First-principles data

| formula | symmetry | case | method | result |
|---|---|---|---|---|
| MoO2Te | P-1 | at 600 K | r2SCAN+U | median phonon MFP for thermal transport 6.1 nm; median vg of heat-carrying phonons 2.6 km/s; median τ of heat-carrying phonons 2.5 ps |
| FeOF | Pmn21, No. 31 | evaluated at temperature T = 300 K | r2SCAN+U | median phonon MFP for thermal transport 10 nm; median vg of heat-carrying phonons 3.4 km/s; median τ of heat-carrying phonons 3.1 ps |
| Ti3O3N2 | Cm, No. 8 | evaluated at temperature T = 600 K | DFT-r2SCAN | median phonon MFP for thermal transport 25 nm; median vg of heat-carrying phonons 4.4 km/s; median τ of heat-carrying phonons 4.3 ps |
| Sr3MgGeN4 | Pnna, No. 52 | evaluated at temperature T = 300 K | DFT-r2SCAN | median phonon MFP for thermal transport 41 nm; median vg of heat-carrying phonons 2.8 km/s; median τ of heat-carrying phonons 13 ps |
| CdZnSi2P4 | I-4, No. 82 | evaluated at temperature T = 600 K | DFT-r2SCAN | median phonon MFP for thermal transport 160 nm; median vg of heat-carrying phonons 3.1 km/s; median τ of heat-carrying phonons 41 ps |
| Ca2(Se2O5)(SeO3) | P-1 | at 300 K | DFT-r2SCAN | median phonon MFP for thermal transport 20 nm; median vg of heat-carrying phonons 2.2 km/s; median τ of heat-carrying phonons 7.7 ps |
| silver iron aluminum oxide (Ag2FeAlO4) | P-3m1, No. 164 | evaluated at temperature T = 300 K | r2SCAN+U | median phonon MFP for thermal transport 48 nm; median vg of heat-carrying phonons 3.8 km/s; median τ of heat-carrying phonons 13 ps |
| Ca2BN2Cl | Pnma | at 300 K | DFT-r2SCAN | median phonon MFP for thermal transport 15 nm; median vg of heat-carrying phonons 2.7 km/s; median τ of heat-carrying phonons 6.1 ps |
| NaYGeO4 | Pnma | at 600 K | DFT-r2SCAN | median phonon MFP for thermal transport 13 nm; median vg of heat-carrying phonons 3.0 km/s; median τ of heat-carrying phonons 4.1 ps |
| defect chalcopyrite ZnGa2S4 | - | evaluated at temperature T = 600 K | DFT-r2SCAN | median phonon MFP for thermal transport 80 nm; median vg of heat-carrying phonons 2.9 km/s; median τ of heat-carrying phonons 25 ps |
| bismuth copper oxide (BiCuO3) | Pnma, No. 62 | evaluated at temperature T = 600 K | DFT-r2SCAN | median phonon MFP for thermal transport 13 nm; median vg of heat-carrying phonons 2.0 km/s; median τ of heat-carrying phonons 7.0 ps |
| MgZnGe2O6 | C2/c | at 600 K | DFT-r2SCAN | median phonon MFP for thermal transport 18 nm; median vg of heat-carrying phonons 3.4 km/s; median τ of heat-carrying phonons 3.9 ps |
| Sr2Sn3O8 | C2/m | at 300 K | DFT-r2SCAN | median phonon MFP for thermal transport 76 nm; median vg of heat-carrying phonons 2.9 km/s; median τ of heat-carrying phonons 22 ps |
| SrCo2V2O8 | I41cd | at 300 K | r2SCAN+U | median phonon MFP for thermal transport 13 nm; median vg of heat-carrying phonons 2.7 km/s; median τ of heat-carrying phonons 5.3 ps |
| SrGeS2 | Pm, No. 6 | evaluated at temperature T = 600 K | DFT-r2SCAN | median phonon MFP for thermal transport 7.5 nm; median vg of heat-carrying phonons 2.5 km/s; median τ of heat-carrying phonons 2.7 ps |
| silver indium aluminum oxide (Ag2InAlO4) | P-3m1, No. 164 | evaluated at temperature T = 600 K | DFT-r2SCAN | median phonon MFP for thermal transport 16 nm; median vg of heat-carrying phonons 3.4 km/s; median τ of heat-carrying phonons 5.3 ps |
| AgIn2PSe2 | I-4m2, No. 119 | evaluated at temperature T = 300 K | r2SCAN+rVV10 | median phonon MFP for thermal transport 8.0 nm; median vg of heat-carrying phonons 1.3 km/s; median τ of heat-carrying phonons 5.9 ps |
| TbCrTeO6 | P-31c, No. 163 | evaluated at temperature T = 600 K | r2SCAN+U | median phonon MFP for thermal transport 20 nm; median vg of heat-carrying phonons 2.9 km/s; median τ of heat-carrying phonons 6.9 ps |
| silver tantalum selenide (Ag3TaSe4) | P-43m, No. 215 | evaluated at temperature T = 300 K | r2SCAN+rVV10 | median phonon MFP for thermal transport 43 nm; median vg of heat-carrying phonons 1.3 km/s; median τ of heat-carrying phonons 33 ps |
| calcium manganese tungsten oxide (Ca2MnWO6) | P21/c, No. 14 | evaluated at temperature T = 300 K | r2SCAN+U | median phonon MFP for thermal transport 24 nm; median vg of heat-carrying phonons 3.0 km/s; median τ of heat-carrying phonons 6.5 ps |
| silver gallium sulfide (AgGa5S8) | P-42m, No. 111 | evaluated at temperature T = 600 K | DFT-r2SCAN | median phonon MFP for thermal transport 10 nm; median vg of heat-carrying phonons 2.0 km/s; median τ of heat-carrying phonons 4.7 ps |
| orthorhombic-I ZrO2 | Pbca | at 600 K | DFT-r2SCAN | median phonon MFP for thermal transport 9.7 nm; median vg of heat-carrying phonons 3.6 km/s; median τ of heat-carrying phonons 2.7 ps |
| CaFeGaO4 | Cmcm | at 600 K | r2SCAN+U | median phonon MFP for thermal transport 16 nm; median vg of heat-carrying phonons 3.4 km/s; median τ of heat-carrying phonons 4.1 ps |
| hafnium tin oxide (HfSnO4) | Cmmm, No. 65 | evaluated at temperature T = 300 K | DFT-r2SCAN | median phonon MFP for thermal transport 76 nm; median vg of heat-carrying phonons 3.5 km/s; median τ of heat-carrying phonons 20 ps |
| monoclinic HfO2 | - | evaluated at temperature T = 300 K | DFT-r2SCAN | median phonon MFP for thermal transport 38 nm; median vg of heat-carrying phonons 2.9 km/s; median τ of heat-carrying phonons 13 ps |
| MnSc2VO6 | P1 | at 300 K | r2SCAN+U | median phonon MFP for thermal transport 49 nm; median vg of heat-carrying phonons 4.0 km/s; median τ of heat-carrying phonons 10 ps |
| sodium cobalt sulfide (Na2CoS2) | Ibam, No. 72 | evaluated at temperature T = 300 K | DFT-r2SCAN | median phonon MFP for thermal transport 13 nm; median vg of heat-carrying phonons 2.2 km/s; median τ of heat-carrying phonons 5.3 ps |
| YGaO3 | C2/c | at 300 K | DFT-r2SCAN | median phonon MFP for thermal transport 36 nm; median vg of heat-carrying phonons 2.9 km/s; median τ of heat-carrying phonons 11 ps |
| KHg2O2I | P6222, No. 180 | evaluated at temperature T = 300 K | r2SCAN+rVV10 | median phonon MFP for thermal transport 6.1 nm; median vg of heat-carrying phonons 1.4 km/s; median τ of heat-carrying phonons 3.8 ps |
| inverse spinel MgGa2O4 | Imma, No. 74 | evaluated at temperature T = 600 K | DFT-r2SCAN | median phonon MFP for thermal transport 78 nm; median vg of heat-carrying phonons 4.4 km/s; median τ of heat-carrying phonons 15 ps |
| Zn2Ga2O5 | R3m | at 300 K | DFT-r2SCAN | median phonon MFP for thermal transport 26 nm; median vg of heat-carrying phonons 2.9 km/s; median τ of heat-carrying phonons 8.3 ps |
| calcium ruthenium hydride (Ca2RuH6) | Fm-3m, No. 225 | evaluated at temperature T = 300 K | DFT-r2SCAN | median phonon MFP for thermal transport 46 nm; median vg of heat-carrying phonons 3.2 km/s |